First-principles data

[r2SCAN with HSE06's shift] amorphous Zn₀.₄₉Ga₀.₃₄In₀.₁₇O₁.₂₅ (remark: a learned potential made the glass): optical constant n at 633 nm = 2.006
[r2SCAN with HSE06's shift] amorphous Sn₀.₃₄In₀.₃₁Al₀.₂₇Ga₀.₀₈O₁.₆₇ (remark: a learned potential made the glass): optical constant n at 633 nm = 1.968
[r2SCAN with HSE06's shift] amorphous Zn50Al34Ga16 oxide (remark: a learned potential made the glass): optical constant n at 633 nm = 1.847
[r2SCAN with HSE06's shift] amorphous Zn₀.₅₅Si₀.₂₆Sn₀.₁₉O₁.₄₅ (remark: a learned potential made the glass): optical constant n at 633 nm = 1.848
[r2SCAN with HSE06's shift] amorphous In₀.₃₈Ga₀.₃₂Zn₀.₃O₁.₃₅ (remark: a learned potential made the glass): optical constant n at 633 nm = 2.049
[r2SCAN with HSE06's shift] amorphous In₀.₅₅Zn₀.₄₅O₁.₂₈ (remark: a learned potential made the glass): optical constant n at 633 nm = 2.162
[r2SCAN with HSE06's shift] amorphous Zn₀.₇₃Ga₀.₁₃Mg₀.₀₈W₀.₀₆O₁.₁₈₅ (remark: a learned potential made the glass): optical constant n at 633 nm = 1.992
[r2SCAN with HSE06's shift] amorphous Zn51In33Mg16 oxide (remark: a learned potential made the glass): optical constant n at 633 nm = 2.056
[r2SCAN with HSE06's shift] amorphous Zn73Sn27 oxide (remark: a learned potential made the glass): optical constant n at 633 nm = 2.088
[r2SCAN with HSE06's shift] amorphous In₀.₈₂Zn₀.₁₈O₁.₄₁ (remark: a learned potential made the glass): optical constant n at 633 nm = 2.177
[r2SCAN with HSE06's shift] amorphous In58Zn25Si17 oxide (remark: a learned potential made the glass): optical constant n at 633 nm = 1.971
[r2SCAN with HSE06's shift] amorphous Zn₀.₆₂Ga₀.₁₇Si₀.₁₂In₀.₀₉O₁.₂₅ (remark: a learned potential made the glass): optical constant n at 633 nm = 1.928